HfSnF6 (C2/m) was studied in DFT-r2SCAN, where its me* along b equals 0.85 mₑ, its electron effective mass me* along the c direction equals 0.88 mₑ and its electron effective mass perpendicular to the bc plane equals 1.1 mₑ.
pyroxene-type BiGaO₃(010)/foordite SnNb₂O₆(100) was studied in r2SCAN+rVV10, where its interfacial work of separation equals 1.35 J m-2, its minimum distance across the interface d_min equals 2.11 Å and its dipole-induced potential shift at the interface equals -1.13 eV.
Within DFT-r2SCAN, LuPa₂O₆ (Immm) is found to have an optical dielectric constant (real part, 633 nm) of 4.2 and an imaginary permittivity ε″ at 633 nm of 0.20.
SrAgZn (Pnma) was studied in DFT-r2SCAN, where its optical dielectric constant (real part, 633 nm) equals -9.4 and its imaginary permittivity ε″ at 633 nm equals 16.
monoclinic CaGa₄O₇(110)/cubic C(100) was studied in r2SCAN+rVV10, where its minimum distance across the interface d_min equals 1.40 Å.
LiIn₄Se₅ (I4/m) was studied in linear response in r2SCAN, where its λ equals 0.84.
Within DFT-r2SCAN, Ti₈VCr₃Sn₄ (P4̄3m) is found to have a mass per unit volume of 6.38 g cm⁻³, a cohesive energy of the solid of 4.38 eV/atom and a N(EF) of 0.415 per eV per atom.
A substitutional N impurity at the S site in Mg₂HgCdS₄ (I4̄2m) was studied in DD-RSH-CAM, where its (2+/3+) CTL above the VBM equals 0.94 eV, its (2+/3+) CTL below the CBM equals 2.33 eV, its (1+/2+) CTL above the VBM equals 1.02 eV, its (1+/2+) CTL below the CBM equals 2.25 eV, its (1−/1+) CTL above the VBM equals 1.36 eV and its (1−/1+) CTL below the CBM equals 1.91 eV.
A chemically disordered alloy of LaₓY₁₋ₓScO₃ (x = 0.125) (Pnma) was studied in DFT-HSE06, where its Ec(k ≈ (0.05, 0.04, 0.25)) − E_VBM equals 6.28 eV and its Eg to the CB edge at the BZ-boundary k-point (0.5, 0, 0.5) equals 6.42 eV.
VPt on Ge(111) was studied in DFT-r2SCAN, where its interfacial energy equals 0.72 J m-2.
Within DFT-r2SCAN, La₄As₂SbBi (P2/m) (+2.4% uniaxial deformation along [100]) is found to have an average volume per atom of 33 Å^3/atom.
tetragonal Cr₅B₃(101)/monoclinic HfSe₃(001) was studied in r2SCAN+rVV10 (remark: this method failed a lab check: work of separation), where its interfacial work of separation equals 2.24 J m-2.
Within r2SCAN+U, the (0001) surface plane of Ca₂Fe₆O₁₁ (R32) (remark: may be polar) is found to have a surface energy per unit area of 1.4 J m-2.
Within r2SCAN+rVV10, MgZnSbN₃ (Cmc2₁) is found to have a decomposition energy ΔEd (compound minus competing phases) of 57 meV per atom.
CoCuSb2 (P-3m1) was studied in DFT-r2SCAN, where its average volume per atom equals 18 Å^3/atom.
Within r2SCAN+rVV10 with HSE06 band edges, orthorhombic Ba₂PdF₆(100) on cubic Si(100) is found to have a valence band lineup (film measured from the substrate) of -2.50 eV and a conduction band lineup (film measured from the substrate) of 0.407 eV.